We ran r2SCAN meta-GGA on stannic oxide [C2/m] (temperature: 300) and found that its four-phonon contribution to the total scattering rate of heat-carrying phonons at 300 K (BTE, r2SCAN) is 4 % and its phonon MFP at 50% of cumulative κ_L at 300 K from the Boltzmann transport equation with r2SCAN is 95.3 nm.

When AlTaO4 [P2/c] (temperature: 300, grain: 20) is calculated with r2SCAN meta-GGA, the four-phonon contribution to the total scattering rate of heat-carrying phonons at 300 K (BTE, r2SCAN) is 3 % and the phonon MFP at 50% of cumulative κ_L at 300 K from the Boltzmann transport equation with r2SCAN is 48.5 nm.

We ran r2SCAN meta-GGA on Li₂GeSe₃ [Cmc2₁] (temperature: 300) and found that its four-phonon contribution to the total scattering rate of heat-carrying phonons at 300 K (BTE, r2SCAN) is 19 % and its phonon MFP at 50% of cumulative κ_L at 300 K from the Boltzmann transport equation with r2SCAN is 21.5 nm.

We ran r2SCAN meta-GGA on rhombohedral LaGaO3 [R-3c] (temperature: 300) and found that its four-phonon contribution to the total scattering rate of heat-carrying phonons at 300 K (BTE, r2SCAN) is 17 % and its phonon MFP at 50% of cumulative κ_L at 300 K from the Boltzmann transport equation with r2SCAN is 2.7 nm.